First-principles data

We ran DFT-r2SCAN on Tl3CeF7 (space group Cm) and found that its hull distance is 0.0 meV atom⁻¹, its cohesive energy of the solid is 4.37 eV/atom, its crystallographic density D$_{x}$ is 6.66 g/cm^3 and its ΔH$_{f}$ (incl. SOC) is -2.834 eV/atom.
When Ca$_{2}$TeF$_{2}$ (space group #139) (same cell size and shape as Sr$_{2}$TeF$_{2}$) is calculated with DFT-HSE06, the calculated direct band gap is 2.897 eV.
We ran DFT-r2SCAN on Rb$_{2}$BaOs$_{2}$O$_{7}$ (space group #139) and found that its effective mass of holes in the a–b plane is 2.8 m_0.
When KTcBrCl$_{6}$ (space group #5) is calculated with r2SCAN+rVV10, the mean atoms-in-molecules (AIM) basin volume for K is 22.9 Å3, the mean atoms-in-molecules (AIM) basin volume for Tc is 12.6 Å3, the mean atoms-in-molecules (AIM) basin volume for Br is 33.9 Å3 and the mean atoms-in-molecules (AIM) basin volume for Cl is 30.6 Å3.
We ran DFT-r2SCAN on Ca$_{3}$LaPt$_{4}$ (space group #123) and found that its Fermi-level density of states is 0.31 per eV per atom.
We ran HSE06 with spin–orbit coupling on electrons as charge carriers in Ca$_{2}$SnO$_{4}$ (calcium orthostannate) (space group #64) and found that its peak τ-scaled power factor σS²/τ at 300 K is 2.7 ×10¹⁰ W/(m K² s), its peak τ-scaled power factor σS²/τ at 600 K is 7.5 ×10¹⁰ W/(m K² s) and its peak τ-scaled power factor σS²/τ at 900 K is 13 ×10¹⁰ W/(m K² s).
We ran DD-RSH-CAM on praseodymium replacing thorium (Pr_Th) in hexagonal Rb2ThF6 (space group No. 189) (remark: further charges may be stable; 4f levels left out) and found that its trap level E$_{t}$ − E$_{v}$ (1+/0) is 1.76 eV, its trap depth E$_{c}$ − E$_{t}$ (1+/0) is 10.90 eV, its trap level E$_{t}$ − E$_{v}$ (0/1-) is 4.10 eV and its trap depth E$_{c}$ − E$_{t}$ (0/1-) is 8.57 eV.
We ran DFT-HSE06 on the H$_{i}$ defect in α-quartz germanium dioxide (remark: shallow levels aren't counted) and found that its most positive stable charge state is 1 e.